{"compound": "hexagonal AlZnCe₃S₇", "space_group": "P6₃", "method": "r2SCAN", "Pugh's ratio B/G": 1.97, "longitudinal sound velocity vL [km s⁻¹]": 4.61, "shear sound velocity [km s⁻¹]": 2.54, "mean sound velocity vm [km s⁻¹]": 2.83, "Debye temperature θD [K]": 297, "minimal lattice thermal conductivity (k_min) [W/(m K)]": 0.67}
{"compound": "orthorhombic RuZnSr₂O₅", "space_group": "Cmc2₁", "method": "r2SCAN", "Pugh's ratio B/G": 1.86, "longitudinal sound velocity vL [km s⁻¹]": 5.22, "shear sound velocity [km s⁻¹]": 2.92, "mean sound velocity vm [km s⁻¹]": 3.25, "Debye temperature θD [K]": 411, "minimal lattice thermal conductivity (k_min) [W/(m K)]": 1.1}
{"compound": "orthorhombic Al₃NiLa", "space_group": "Pnma", "method": "r2SCAN", "remark": "metallic, and in good metals electrons carry most of the heat", "Pugh's ratio B/G": 1.49, "longitudinal sound velocity vL [km s⁻¹]": 5.65, "shear sound velocity [km s⁻¹]": 3.36, "mean sound velocity vm [km s⁻¹]": 3.72, "Debye temperature θD [K]": 417, "minimal lattice thermal conductivity (k_min) [W/(m K)]": 0.98}
{"compound": "orthorhombic SnSbO₄", "space_group": "Cmmm", "method": "r2SCAN", "Pugh's ratio B/G": 2.30, "longitudinal sound velocity vL [km s⁻¹]": 6.68, "shear sound velocity [km s⁻¹]": 3.50, "mean sound velocity vm [km s⁻¹]": 3.92, "Debye temperature θD [K]": 499, "minimal lattice thermal conductivity (k_min) [W/(m K)]": 1.4}
{"compound": "Zn2GaSbO6", "space_group": "R3", "method": "r2SCAN", "Pugh's ratio B/G": 2.34, "longitudinal sound velocity vL [km s⁻¹]": 6.94, "shear sound velocity [km s⁻¹]": 3.62, "mean sound velocity vm [km s⁻¹]": 4.05, "Debye temperature θD [K]": 552, "minimal lattice thermal conductivity (k_min) [W/(m K)]": 1.7}
{"compound": "MgIr3(SO4)6", "space_group": "R3", "method": "r2SCAN", "Pugh's ratio B/G": 1.75, "longitudinal sound velocity vL [km s⁻¹]": 5.09, "shear sound velocity [km s⁻¹]": 2.90, "mean sound velocity vm [km s⁻¹]": 3.22, "Debye temperature θD [K]": 413, "minimal lattice thermal conductivity (k_min) [W/(m K)]": 1.1}
{"compound": "tetragonal Al₂Pt₉Mn", "space_group": "P4/mmm", "method": "r2SCAN", "remark": "metallic, and in good metals electrons carry most of the heat", "Pugh's ratio B/G": 2.65, "longitudinal sound velocity vL [km s⁻¹]": 4.54, "shear sound velocity [km s⁻¹]": 2.28, "mean sound velocity vm [km s⁻¹]": 2.55, "Debye temperature θD [K]": 310, "minimal lattice thermal conductivity (k_min) [W/(m K)]": 0.84}
{"compound": "rhombohedral GaPdNiLa", "space_group": "R3m", "method": "r2SCAN", "remark": "metallic, and in good metals electrons carry most of the heat", "Pugh's ratio B/G": 3.15, "longitudinal sound velocity vL [km s⁻¹]": 4.03, "shear sound velocity [km s⁻¹]": 1.90, "mean sound velocity vm [km s⁻¹]": 2.14, "Debye temperature θD [K]": 237, "minimal lattice thermal conductivity (k_min) [W/(m K)]": 0.60}